We ran r2SCAN on Sc4CoZn3 (No. 123) and found that its total spin moment is 0.00 μB/formula unit.
We ran r2SCAN on BaMg4SiSb2 (No. 166) and found that its total spin moment is 0.00 μB/formula unit.
When Fe5Zn (No. 123) is calculated with PBEsol (remark: doubtful), the total spin moment is 11.08 μB/formula unit.
We ran r2SCAN on Li3NiGa2 (P-3m1) and found that its total spin moment is 0.00 μB/formula unit.
We ran HSE06 on CuAu-type InGaP2 and found that its total spin moment is 0.00 μB/formula unit.
We ran r²SCAN+U on Sr3LaCu4O8 (Pmc21) and found that its total spin moment is 0.00 μB/formula unit.
We ran r2SCAN on γ-Sr2GeSe4 and found that its total spin moment is 0.00 μB/formula unit.
We ran HSE06 on Rb3AgO (P63/mmc) and found that its total spin moment is 0.00 μB/formula unit.